Computed values

crystal  space group  system  method  remark  result
MnCuGa2  P4/mmm  -  r2SCAN  metallic, and in good metals electrons carry most of the heat  bulk over shear modulus 1.90; longitudinal sound speed 4.65 km/s; transverse sound speed 2.59 km/s; mean sound speed 2.88 km/s; Debye temperature 360 K; minimum lattice thermal conductivity 0.96 W/(m K)
La0.5Bi0.5Sc0.5Y0.5O3/SrHfO3 on SrHfO3(001)  -  -  a dielectric-dependent hybrid with spin–orbit coupling  this method failed a lab check: barrier for electrons  electron barrier from the first layer into the second 1.39 eV
ordered InTe0.5S2.5  P1  -  r2SCAN+rVV10 and r2SCAN  -  strongest Raman line 71 cm-1; strongest Raman line percent of area 15; strongest Raman line efficiency 2100 ×10⁻⁹ per cm per sr; total Raman efficiency 14000 ×10⁻⁹ per cm per sr; mean electronic permittivity 6.27
BaRhPt2Ga4  R-3m  neutral Rh monovacancy, 32 atoms per supercell  r2SCAN+SOC  -  density of states within about 0.4 eV of the Fermi level 0.385 states/eV per atom
Mg(NH3)(H5BN)2  P21/c  -  r2SCAN+rVV10  -  electrons per atom (filled shells, N 2p) 4.4; band centre from the valence band top (filled shells, N 2p) -4.32 eV; electrons per atom (filled shells, H 1s) 0.7; band centre from the valence band top (filled shells, H 1s) -4.04 eV; electrons per atom (filled shells, B 2p) 2.4; band centre from the valence band top (filled shells, B 2p) -2.39 eV
PuO  R-3m  uniaxially strained by +1.6% along [1-100]  r2SCAN  -  largest spin moment on one atom 4.999 μB
Rb3LiTl2F9  P-3m1  -  r2SCAN  -  formation energy -2.54 eV/atom
Tl2HgBr4  C2/m  -  r2SCAN with spin–orbit coupling  -  valence spin splitting 0.00 meV; valence spin splitting coefficient α 0.00 eV Å; conduction spin splitting 0.00 meV; conduction spin splitting coefficient α 0.00 eV Å
MoPt2Au  P4/mmm  -  r2SCAN  -  shear modulus 71.1 GPa; Young's modulus 193 GPa; Poisson ratio 0.36; density 17.9 g/cm³; hydrostatic bulk modulus 227 GPa; universal anisotropy index 0.34
Hf4CuGe  I422  -  r2SCAN  -  states at the Fermi level 1.07 per eV per atom
CaFe2Al3  P4/mmm  under +1.12% shear between [110] and [001]  r2SCAN  -  lowest optical phonon at the zone centre (negative if imaginary) 113.9 cm⁻¹
MnCr3Pt12  Im-3m  -  WC  -  calculated band gap 0.00 eV